Computed values

K2 O8 V3 in P4bm, gap: own, wavelength: 589, thickness: 100; r2SCAN+U with independent particles and r2SCAN+U's gap, where absorption reaches 1 per μm; photon energy at α = 1 × 10⁴ cm⁻¹: 1.78 eV
Ba1 O11 Ta2 V2 in R-3m; r2SCAN with independent particles and HSE06's gap, where absorption reaches 1 per μm (remark: 0.40 eV above the gap); photon energy at α = 1 × 10⁴ cm⁻¹: 4.51 eV
Ge2 O3 Se1 in C2; r2SCAN with independent particles and HSE06's gap, where absorption reaches 1 per μm (remark: by direct transitions alone, 0.29 eV above the indirect gap); photon energy at α = 1 × 10⁴ cm⁻¹: 3.91 eV